| Compound | Space group | Case | Functional | Remark | Defect's donor level by HSE06, below the conduction-band bottom [eV] | Defect's deepest level by HSE06, from the nearer band edge [eV] |
|---|---|---|---|---|---|---|
| CdSnSb$_2$ | I$\bar{4}$2d | yttrium replacing cadmium | a hydrogen-like model (on r2SCAN's band mass) | a hydrogen-like estimate | 0.00 | 0.00 |